Simulation summary

G₀W₀@r2SCAN run on BaTeF6 [P21/m, no. 11], gap: G0W0 finished: calculated Eg^dir (G0W0, no excitonic effects) = 8.31 eV
G₀W₀@r2SCAN run on NH4Na2Tl3Be2InAlF14 [P1] finished: calculated Eg^dir (G0W0, no excitonic effects) = 6.64 eV